{"compound": "BaSr2Sb2", "space_group": "P-3m1", "system": "at 600 K", "method": "r2SCAN+rVV10", "lattice thermal conductivity (a) [W/(m K)]": 0.87, "lattice thermal conductivity (b) [W/(m K)]": 0.87, "lattice thermal conductivity (c) [W/(m K)]": 1.1}
{"compound": "tetragonal calcium manganese oxide Ca₂MnO₄", "space_group": "I4₁/acd, No. 142", "system": "at 300 kelvin", "method": "r2SCAN+U", "lattice thermal conductivity (a) [W/(m K)]": 4.0, "lattice thermal conductivity (b) [W/(m K)]": 4.0, "lattice thermal conductivity (c) [W/(m K)]": 2.9}
{"compound": "monoclinic strontium hafnium telluride SrHfTe₃", "space_group": "C2/m, No. 12", "system": "at 300 kelvin", "method": "r2SCAN+rVV10", "lattice thermal conductivity [W/(m K)]": 1.7, "isotopically pure lattice thermal conductivity [W/(m K)]": 1.7, "lattice thermal conductivity in 100 nm grains [W/(m K)]": 1.2, "lattice thermal diffusivity [mm²/s]": 1.5, "isochoric heat capacity [MJ/(m³ K)]": 1.11, "heat capacity weighted anharmonic linewidth percent of frequency": 2.3}
{"compound": "trigonal CoGeRuO₆", "space_group": "P3̄1c, No. 163", "system": "at 600 kelvin", "method": "r2SCAN+U", "remark": "metallic, and in good metals electrons carry most of the heat; the lattice part leaves out scattering by electrons, so may be too high", "lattice thermal conductivity [W/(m K)]": 4.1, "isotopically pure lattice thermal conductivity [W/(m K)]": 4.1, "lattice thermal conductivity in 100 nm grains [W/(m K)]": 3.2, "lattice thermal diffusivity [mm²/s]": 1.1, "isochoric heat capacity [MJ/(m³ K)]": 3.73, "heat capacity weighted anharmonic linewidth percent of frequency": 4.0}
{"compound": "PrOBr", "space_group": "P4/nmm", "system": "at 600 K", "method": "r2SCAN+rVV10", "lattice thermal conductivity (a) [W/(m K)]": 3.7, "lattice thermal conductivity (b) [W/(m K)]": 3.7, "lattice thermal conductivity (c) [W/(m K)]": 1.0}
{"compound": "olivine-type Ca₂SiSe₄", "system": "at 600 kelvin", "method": "r2SCAN+rVV10", "lattice thermal conductivity (a) [W/(m K)]": 0.86, "lattice thermal conductivity (b) [W/(m K)]": 1.2, "lattice thermal conductivity (c) [W/(m K)]": 1.6}
{"compound": "rhombohedral SnTe", "system": "at 300 kelvin", "method": "r2SCAN+rVV10", "remark": "These force constants put the top of the spectrum at 143 cm⁻¹, where frozen waves give 133, so the fit is doubtful", "lattice thermal conductivity (a) [W/(m K)]": 2.6, "lattice thermal conductivity (b) [W/(m K)]": 2.6, "lattice thermal conductivity (c) [W/(m K)]": 2.4, "expt.": "SnTe (Fm-3m): thermal conductivity 9.1 W/(m K) (300 K)"}
{"compound": "monoclinic OsPS", "space_group": "P2₁/c, No. 14", "system": "at 600 kelvin", "method": "r2SCAN", "lattice thermal conductivity (a) [W/(m K)]": 18, "lattice thermal conductivity (b) [W/(m K)]": 17, "lattice thermal conductivity (c) [W/(m K)]": 20}